DFT results

* intermetallic HfZrPt4Zn2 (space group P4/mmm, No. 123): r²SCAN intensity reflection coefficient at 450 nm 55 %, intensity reflection coefficient at 550 nm 55 %, intensity reflection coefficient at 633 nm 54 %, intensity reflection coefficient at 650 nm 54 %
* K2Ca2BiAs (potassium calcium bismuth arsenide) (space group P4mm, No. 99): r²SCAN frequency of the highest optical mode at Γ in the computed cell 240.8 cm-1, E_mix (ref. KCaAs and KCaBi, both P4/nmm) 14.50 meV atom⁻¹
* Yb2OS2 (space group P21/c), (010) surface, 13.4 Å film: HSE06 (remark: 4f levels left out) surface ionization potential (IP) 6.44 eV
* Na5Tb4Si4O16F (space group I-4, No. 82): HSE06 electronic contribution to the dielectric constant 2.88, optical refractive index 1.70, birefringence δ 0.011, reflectance R (hν < E_g) 0.067, α_el 33.5 Å³ per formula unit
* Sr4Fe4O11 (strontium iron oxide) (space group Cmmm, No. 65): r²SCAN+U ∂E_g/∂p 7.1 meV/GPa, computed volumetric deformation potential of the energy gap -1.06 eV, computed derivative of the smallest direct gap with respect to ln V 0.16 eV, logarithmic volume derivative of the magnetic moment 0.13, incompressibility K 149 GPa
* Nd2Be2SiO7 (space group P-421m), at 600 K: r²SCAN force from third-order IFCs as % of that from second-order IFCs at classical thermal displacements 20, 100 × τ_4ph⁻¹/τ_total⁻¹ for heat-carrying modes 10, coherences' conductivity κ_C as a percentage of total lattice thermal conductivity 18
* Zn2SiTe4 (space group I-42m, No. 121), absolute temperature 600 K: r²SCAN+rVV10 cutoff frequency for 50% of the phonon heat transport 31 cm-1, cutoff frequency for 90% of the phonon heat transport 66 cm-1
* PaCl5 (space group C2/c): r²SCAN+rVV10 shifted to the HSE06 gap energy at which direct absorption first reaches 1 per micrometre 3.91 eV, computed absorption edge offset above E_g 0.08 eV, energy at which direct absorption first reaches 10 per micrometre 3.99 eV, 589 nm absorption coefficient due to k-conserving transitions 0.00 per μm, theoretical maximum power conversion efficiency of a 0.5 μm thick solar cell from direct absorption 0.1 %
* La2NiPt4Sn3 (space group P-4m2): r²SCAN local magnetic moment on Ni 0.23 μB
* BaTaSbS6 (space group P312, No. 149): r²SCAN+rVV10 electron eff. mass (ab plane) 0.27 m0, c-axis electron effective mass 1.3 m0
* C16H4F10N4 (space group P-1, No. 2): r²SCAN+rVV10 electron density-of-states effective mass 4.6 m0, N_c at room temperature 2.5e+20 cm⁻³, energy distance from the lowest conduction band to the next 1.18 eV, hole effective mass 2.8 m0, hole density-of-states effective mass 9.3 m0, effective DOS N_v (T = 300 K) 7.1e+20 cm⁻³
* Y3IrPdAgIn3 (space group P-6, No. 174): r²SCAN formation energy per atom -0.76 eV atom⁻¹